Within BEEF-vdW, Heusler Ru₂VSi is found to have a V spin moment of 0.86 Bohr magnetons.
D022 VPt3 in I4/mmm was studied in r²SCAN0, where its V spin moment equals 2.01 Bohr magnetons and its Pt spin moment equals 0.36 Bohr magnetons. Measurements on VPt3 (phase not stated) find an ordered moment of 1 μB (for V, 1.7 K, atomically ordered).
A15 V3Sn in Pm-3n was studied in HSEsol, where its V spin moment equals 1.88 Bohr magnetons.